Simulation summary

formula; symmetry; functional; HSE06 electronic dielectric constant
CsTa(PO4)2; C2/m, #12; HSE06, on the structure from r2SCAN; 2.67